Formula & Symmetry & Method & Remark & Result \\
\hline
monoclinic CdSbP & C2 & BEEF-vdW & - & unit-cell volume 338.7 Å³; number of atoms in the cell 12 \\
tetragonal Al$_{4}$CoGd$_{2}$Ge$_{2}$ & I4/mmm & r2SCAN & - & volume of the conventional unit cell (Z = 2) 333.8 Å³; volume per atom 18.54 Å³ \\
rhombohedral lanthanum indium oxide (LaInO$_{3}$) & R$\bar{3}$c & PBE & - & unit cell volume (hexagonal axes, Z = 6) 440.2 Å³; volume per atom 14.67 Å³ \\
tetragonal SnLi$_{2}$SiS$_{4}$ & I$\bar{4}$2m & r²SCANh & - & cell volume 316.8 Å³; number of formula units Z 2 \\
monoclinic WHfO$_{5}$ & Pm & MACE-MPA-0 (machine-learned potential) & - & unit cell volume (7 atoms) 102.5 Å³ \\
monoclinic Mn$_{6}$VSbO$_{12}$ & C2/m & PBE+U & - & conventional cell volume (40 atoms) 436.0 Å³; volume per atom 10.90 Å³ \\
tetragonal baria (BaO) & P4/nmm & r²SCAN+rVV10 & - & conventional cell volume 81.80 Å³; number of atoms in the cell 4; volume per atom 20.45 Å³ \\
monoclinic BiSbSi$_{2}$O$_{7}$ & C2 & r2SCAN & - & cell volume 297.6 Å³; number of atoms in the cell 22; volume per atom 13.53 Å³ \\
triclinic MoSbS$_{4}$ & P$\bar{1}$ & r²SCAN+rVV10 & - & volume of the unit cell 257.4 Å³; number of formula units Z 2 \\
orthorhombic PtNiZr & Cmcm & r2SCAN & - & unit-cell volume (Z = 4) 187.9 Å³; volume per atom 15.66 Å³ \\
trigonal MoZr$_{2}$HfN$_{4}$ & P3m1 & r²SCAN+SOC & - & conventional cell volume 91.14 Å³; number of atoms in the cell 8 \\
trigonal Ru$_{3}$Ca$_{2}$NaO$_{9}$ & P$\bar{3}$c1 & r2SCAN & - & unit cell volume (Z = 2) 337.8 Å³ \\
triclinic TaSnGaO$_{6}$ & P$\bar{1}$ & r²SCAN+rVV10 & - & unit cell volume (36 atoms) 394.2 Å³; volume per atom 10.95 Å³ \\
trigonal Nb$_{3}$NaK$_{2}$S$_{9}$ & P3m1 & MACE-MPA-0+D3(BJ) (machine-learned potential) & - & cell volume (Z = 1) 344.4 Å³ \\
orthorhombic Nb$_{15}$TaB$_{16}$ & Cmm2 & r2SCAN & - & conventional cell volume 730.2 Å³; number of formula units Z 2 \\
InGa2AlP4 & P-4m2 & GFN1-xTB (tight binding) & - & unit cell volume 183.5 Å³; number of atoms in the cell 8; volume per atom 22.93 Å³ \\
orthorhombic GePbCSn & Pmm2 & r2SCAN & doubtful: it relaxed to a cell whose proportions differ from the given one's by over 8% & volume of the unit cell 93.70 Å³; number of formula units Z 1 \\
rutile tungsten(IV) oxide & - & PBE & - & conventional cell volume (Z = 2) 67.74 Å³; volume per atom 11.29 Å³ \\
monoclinic Mn$_{3}$Hg$_{2}$O$_{8}$ & C2/m & PBEsol & - & conventional cell volume (Z = 2) 300.6 Å³; volume per atom 11.56 Å³ \\
tetragonal ZnIr$_{2}$C$_{2}$ & I4/mmm & SevenNet-l3i5 (machine-learned potential) & doubtful: it relaxed to a cell whose proportions differ from the given one's by over 8% & unit cell volume 116.9 Å³; number of formula units Z 2 \\
α′-Ag3In & Pm-3m & r2SCAN & - & unit-cell volume (Z = 1) 73.36 Å³ \\
BaCl2 & P-62m & optB88-vdW & - & conventional cell volume (9 atoms) 268.6 Å³; volume per atom 29.84 Å³ \\
WPN & P3m1 & PBEsol & - & unit cell volume 36.43 Å³; number of formula units Z 1 \\
orthorhombic Cd$_{8}$S$_{2}$Se$_{3}$Te$_{3}$ & Pmm2 & PBE & - & conventional cell volume 431.5 Å³; number of formula units Z 1 \\